Computed values

Task: estimate the DFT-HSE06 result for amorphous Al40.5Si37.5Ta12Y10 oxide (remark: a learned potential made the glass).
Answer: calculated gap with tail states 5.11 eV

Task: estimate the DFT-HSE06 result for glassy silicon aluminum oxide (Al/(Si+Al) = 0.1) (remark: a learned potential made the glass).
Answer: calculated gap with tail states 6.000 eV

Q: What does DFT-HSE06 give for glassy AlTaSiOx (Al:Ta:Si = 67:26:7) (remark: a learned potential made the glass)?
A: The calculated gap with tail states is 4.941 eV.

Q: What does DFT-HSE06 give for amorphous Si52Y25Sr23 oxynitride with 5% N (remark: a learned potential made the glass)?
A: The calculated gap with tail states is 5.021 eV.

Q: What does DFT-HSE06 give for glassy Si-Y-Al-O-N (cation ratio Si:Y:Al = 74:18:8, N/(N+O) = 0.08) (remark: a learned potential made the glass)?
A: The calculated gap with tail states is 5.157 eV.

Q: What does DFT-HSE06 give for glassy Si-Y-Al-O-N (cation ratio Si:Y:Al = 46:28:26, N/(N+O) = 0.12) (remark: a learned potential made the glass)?
A: The calculated gap with tail states is 4.842 eV.